Simulation summary

compound	symmetry	functional	total spin moment per formula unit [μB]
Zn2Rh3Mn	Cmmm	r2SCAN meta-GGA	0.00
MgLi3Cs4SbTe3	C2/m	r2SCAN+rVV10	0.00
Bi2Ca4O	I4/mmm	r2SCAN+rVV10	0.00
PtNi2Fe4	P2/m	r2SCAN meta-GGA	13.41